| crystal | symmetry | theory | result |
|---|---|---|---|
| FeTa | Pm-3m | r²SCAN | cell volume V (2 atoms) 28.97 Å³ |
| SnS (tin monosulfide) | Pmn21 | r2SCAN+rVV10 | cell volume V 106.4 Å³; number of formula units Z 2 |
| Li6KSbO6 | R-3m | GGA-PBE | cell volume V (hexagonal axes, 42 atoms) 435.1 Å³ |
| MgAl2S4 (magnesium thioaluminate) | R-3m | r²SCAN | cell volume V (hexagonal axes) 442.7 Å³; number of atoms in the cell 21 |
| RbNaCdO2 | C2/c | HSE | cell volume V 362.2 Å³; number of atoms in the cell 20 |
| MgRbP | P4/nmm | GGA-PBE | cell volume V (6 atoms) 164.2 Å³ |
| NbBi4O8Br | Pbcn | r²SCAN | cell volume V (56 atoms) 905.5 Å³; volume per atom 16.17 Å³ |
| Zr2CuPdAl2 | C2/m | GGA-PBEsol | cell volume V 195.7 Å³; number of atoms in the cell 12 |